DFT results

Compound, Symmetry, System, Method, Remark, Result
C10H10Li2O8S2, P21/c, -, r2SCAN+rVV10, -, elastic modulus c44 10.1 GPa; elastic modulus c55 6.3 GPa; elastic modulus c66 6.2 GPa; elastic modulus c15 14.1 GPa; elastic modulus c25 3.6 GPa; elastic modulus c35 -3.7 GPa
Y3Au3Bi4, I-43d, "Au on Y's site, in the growth that favours it most", r2SCAN+rVV10 with HSE06 band edges, further charges may be stable, E_form at the VBM (q = 0) 2.39 eV; E_form at the VBM (q = -1) 2.40 eV; E_form at the VBM (q = -2) 2.43 eV; E_form at the VBM (q = -3) 4.07 eV